PBEsol run on 3R-CuAlO2 finished: n_e − n_o = -0.347